CsK2AsF6 [P21/c] by r²SCAN → m$_e$* 2.20 m0
Cu2AlInBr8 [C2], 2 + 2 superlattice by GGA-PBEsol → m$_e$* 0.50 m0